First-principles data

## Zr2GaN (space group R3m), neutral Ga vacancy, 28-atom cell
GGA-PBEsol results
mean density of states in a window of roughly ±0.4 eV centred on E_F: 0.477 states/eV per atom

## Al₅Cu₂ (space group R-3m, No. 166), neutral copper vacancy (VCu), supercell size: 49 atoms
HSE results
mean density of states in a window of roughly ±0.4 eV centred on E_F: 0.285 states/eV per atom